Calculated properties

## full-Heusler TiRu2Al
TM results
unit cell volume (Z = 4): 221.0 Å³

## Si5C (P3m1)
SCAN+rVV10 results
unit cell volume: 99.70 Å³
number of atoms in the cell: 6

## In2Al3As3Sb2 (R3m)
PBEsol results
volume of the unit cell (hexagonal axes): 818.1 Å³
number of formula units Z: 3

## FeNi31 (I4/mmm)
r2SCAN results
unit cell volume (64 atoms): 675.2 Å³
volume per atom: 10.55 Å³

## SnBi (Cmce)
PBE results
unit cell volume (16 atoms): 483.8 Å³

## AgHgInTe3 (Cc)
PET-OMat-S (machine-learned potential) results
volume of the unit cell (Z = 4): 858.1 Å³

## Sr4SiGeO8 (F222)
rigid-ion Morse (force field) results
volume of the unit cell: 904.6 Å³
number of atoms in the cell: 56

## ZrSiO4 (I-4m2)
LDA results
conventional cell volume: 133.0 Å³
number of atoms in the cell: 12

## IrRu3 (P6_3/mmc)
r2SCAN results
cell volume V (8 atoms): 109.3 Å³

## HfLi (P4/nmm)
r²SCAN+SOC results
unit-cell volume (Z = 2): 84.82 Å³

## LaAlSi2 (P-3m1)
r2SCAN results
unit cell volume: 173.9 Å³
number of formula units Z: 2

## MgVFe4 (F-43m)
r2SCAN results
remark: doubtful
unit cell volume (Z = 4): 321.2 Å³

## B2 TiPt (Pm-3m)
AM05 results
volume of the conventional unit cell (2 atoms): 30.82 Å³
volume per atom: 15.41 Å³

## CaAuSb (P6_3mc)
r2SCAN results
conventional cell volume (6 atoms): 151.6 Å³
volume per atom: 25.26 Å³

## Mg2SnSe4 (Pnma)
r²SCAN+rVV10 results
unit cell volume (28 atoms): 698.9 Å³
volume per atom: 24.96 Å³

## HgMg3S3Se (P3m1)
PBEsol results
unit cell volume (8 atoms): 193.1 Å³
volume per atom: 24.14 Å³